DFT results

Crystal & Symmetry & Case & Functional & Remark & Result \\
\hline
a-Si33.7La4.1Al2.8O22.6N36.8 & - & - & r2SCAN+rVV10 & a learned potential made the glass; this method failed its lab check; its conductivities tend to be low & Allen-Feldman thermal conductivity at 300 K 1.04 W/(m K); thermal diffusivity at 300 K 0.515 mm²/s \\
Li13Cr3Mn2Si10HF10 & P4mm & - & r²SCAN & the magnetic order is undecided & net magnetic moment 0.04 μB per atom \\
K5Y2Si4O13F & P21/m & F-on-O antisite, Wyckoff 2e, fractional coordinates (0.72, 0.25, 0.49), defect formation energy minimized over allowed chemical potentials & r2SCAN with HSE06 band edges & - & formation energy with Fermi level at valence band top (charge +1) -2.92 eV; formation energy with Fermi level at valence band top (charge 0) 2.52 eV; formation energy with Fermi level at valence band top (charge -1) 6.52 eV \\
ordered Ca2Ge0.5Si0.5 & R-3m & - & r2SCAN with spin–orbit coupling & The undoped crystal's own electrons and holes change the coefficient by 10 μV/K or more up to 10¹⁹ per cm³ at 600 K and up to 10²⁰ at 900 K, and the second set's often at heavier doping and lower temperature too. Those values, of which some even have their sign reversed, hang on the gap, and on giving electrons and holes the same relaxation time. r2SCAN usually makes a gap too narrow & undoped Seebeck coefficient with scattering by density of states (600 K) -624 μV/K; undoped Seebeck coefficient with scattering by density of states (900 K) -413 μV/K \\
inverse spinel magnesium orthotitanate & Imma & (010) biaxial strain, ε = -3% & GGA-PBEsol & doubtful & hole mass (harmonic mean over directions) 1.583 m_e \\
Y2NiIr3 & R-3m & (02-21) surface, no spin & r²SCAN & - & surface energy 2.08 J/m² \\
Gd2Ru3Al & P63/mmc & - & phonons alone in PBEsol, with the spins held in order, at 300 K & - & phonon-limited mean free path of electrons at 300 K 1.5 nm; phonon-limited resistivity at 300 K 117.97 μΩ cm \\
intermetallic ScZrPd2 & Fm-3m & - & r²SCAN & - & colour CIELAB (L*) 77; colour CIELAB (a*) 4; colour CIELAB (b*) 35; colour CIELAB (C*) 35 \\
Ca4Cu & Pm-3m & - & HSE & - & lowest optical phonon at the zone centre (negative if imaginary) 58.79 cm⁻¹ \\
LiBa2AuBi2 & P-6m2 & - & r2SCAN+rVV10 & - & nearest neighbours (Au–Bi) 2.85 Å; nearest neighbours (Li–Bi) 2.85 Å; nearest neighbours (Ba–Au) 3.66 Å \\
CsLaP4O12 & P21 & - & r²SCAN & signs depend on the cell's orientation & second-harmonic coefficient (d22) 0.38 pm/V; second-harmonic coefficient (d23) -0.16 pm/V; second-harmonic coefficient (d16) 0.09 pm/V; second-harmonic coefficient (d14) 0.03 pm/V \\
ordered PbZnS1.75Se0.25 & P3m1 & using the Pb4Cd4S7Se cell parameters & HSE & - & calculated band gap 1.20 eV \\
manganese palladium oxide MnPdO4 & C2/m & two-dimensional crystal, 2L & rVV10 & not the ground state & cleavage energy 0.46 J/m² \\
strontium magnesium bismuth antimonide Sr2MgBiSb & Cmc21 & absolute temperature 600 K & r2SCAN+rVV10 & - & lattice thermal conductivity within one 100 nm grain (a) 0.88 W/(m K); lattice thermal conductivity within one 100 nm grain (b) 0.50 W/(m K); lattice thermal conductivity within one 100 nm grain (c) 0.62 W/(m K) \\
intermetallic VMo3 & Fm-3m & - & r²SCAN & - & mean phonon frequency (V) 247 cm-1; mean phonon frequency (Mo) 202 cm-1 \\
CuAuHgSiSe4 & I-4 & - & HSE & doubtful: the cell and its end members may not have kept one structure & energy of mixing from Cu2HgSiSe4 and Au2HgSiSe4 in the I-42m structure -1.232 meV/atom \\